According to r2SCAN+D3(BJ), SrZnC2O6 (R-3) has a unit cell volume (hexagonal axes, Z = 3) of 343.3 Å³.
According to N12, HfTaGa (Ima2) has a unit cell volume (Z = 4) of 212.1 Å³.
At the MACE-MPA-0 (machine-learned potential) level, tetragonal InKSe2 (#122) shows a unit cell volume (16 atoms) of 548.7 Å³.
At the PBEsol level, tetragonal MnPd (#123) (remark: not the ground state) shows a unit cell volume of 28.79 Å³ and a number of atoms in the cell of 2.
According to r²SCAN, cubic O6Sr2UZn (#225) has a unit cell volume (40 atoms) of 560.0 Å³.
At the r²SCAN level, La2SmAl6 (P6/mmm) shows a unit cell volume of 223.6 Å³, a number of atoms in the cell of 9 and a volume per atom of 24.84 Å³.
At the LDA level, NiSi (P4/mmm) shows a unit cell volume of 21.44 Å³ and a number of atoms in the cell of 2.
At the PBEsol level, monoclinic TiN (titanium(III) nitride) (#8) shows a unit cell volume of 82.36 Å³ and a number of formula units Z of 4.
At the PBE level, trigonal Hf2N2S (#164) shows a unit cell volume (Z = 1) of 72.20 Å³ and a volume per atom of 14.44 Å³.
At the rev-vdW-DF2 level, monoclinic ordered BaTe0.5Se0.5S (#6) shows a unit cell volume (6 atoms) of 188.5 Å³ and a volume per atom of 31.42 Å³.
According to rev-vdW-DF2, SnGeO2 (P4mm) has a unit cell volume of 64.05 Å³ and a number of atoms in the cell of 4.
At the PBE level, cubic Co6Dy3Ga2 (#229) shows a unit cell volume of 697.0 Å³, a number of formula units Z of 4 and a volume per atom of 15.84 Å³.
At the PBEsol level, Zn2SSe (P3m1) shows a unit cell volume (4 atoms) of 83.19 Å³.
According to r²SCAN, monoclinic InIr (#12) has a unit cell volume (Z = 10) of 364.2 Å³.
At the rev-vdW-DF2 level, PtTeClF (P-1) shows a unit cell volume (Z = 2) of 166.3 Å³.
According to r²SCAN, tetragonal Ag2Br4Zn (#111) has a unit cell volume of 214.1 Å³ and a number of atoms in the cell of 7.
According to PET-OMat-S (machine-learned potential), cubic ordered Mg0.5Cd1.5Ge (#224) has a unit cell volume (12 atoms) of 283.5 Å³.
At the r²SCAN level, orthorhombic SrF2 (strontium difluoride) (#62) shows a unit cell volume (12 atoms) of 176.0 Å³.
At the PET-OMat-S (machine-learned potential) level, orthorhombic Hg3Sb (#47) shows a unit cell volume (Z = 1) of 113.7 Å³ and a volume per atom of 28.42 Å³.
According to HSE06, trigonal AlCNbTi (#164) has a unit cell volume of 112.3 Å³, a number of formula units Z of 2 and a volume per atom of 14.04 Å³.
According to HSEsol, orthorhombic As2O5Si (#36) has a unit cell volume (32 atoms) of 530.6 Å³.
At the PET-OMAD-S (machine-learned potential) level, rhombohedral Hf2N7Ti3Zr2 (#160) shows a unit cell volume (hexagonal axes) of 445.6 Å³, a number of atoms in the cell of 42 and a volume per atom of 10.61 Å³.
According to r²SCAN, BiPdSnO6 (P-31c) has a unit cell volume (18 atoms) of 227.3 Å³.
At the MACE-MPA-0 (machine-learned potential) level, trigonal Ge4SSn2Te5 (#156) shows a unit cell volume (Z = 1) of 346.6 Å³ and a volume per atom of 28.88 Å³.